* Y2InBi (space group Cmcm): r2SCAN+rVV10 average interband dielectric loss factor ε″ over the 800–2500 nm band 15
* YMnGe3 (space group P63/mmc): r2SCAN average interband dielectric loss factor ε″ over the 800–2500 nm band 39
* WPd6Al (space group P4/mmm): r2SCAN average interband dielectric loss factor ε″ over the 800–2500 nm band 39
* SmOsSi3 (space group I4mm): r2SCAN average interband dielectric loss factor ε″ over the 800–2500 nm band 23